SnGeTi2O8 (P3) by r2SCAN -> cell volume 272.9 Å³, number of atoms in the cell 12
ordered Hf0.5Ti0.5WSi (No. 38) by r2SCAN -> cell volume (12 atoms) 188.5 Å³
Ca4Sb2Te (No. 122) by HSE06 -> cell volume (Z = 4) 855.1 Å³
CaGeF6 (No. 166) by PBEsol -> cell volume (hexagonal axes, Z = 3) 278.8 Å³, volume per atom 11.62 Å³
GaInSe2 (No. 156) by PBE+D3(BJ) -> cell volume 429.8 Å³, number of formula units Z 4
TiIrPtFe (Pmmm) by optB88-vdW -> cell volume (Z = 1) 56.78 Å³
YRhPtPd (Pmmm) by HSEsol+SOC -> cell volume (Z = 1) 64.89 Å³
Pt5Te4 (No. 14) by r2SCAN -> cell volume 393.3 Å³, number of atoms in the cell 18